Simulation summary

1. KFeNbTe3 (space group P21/m): r2SCAN+rVV10 theoretical SOC-corrected band gap 0.00 eV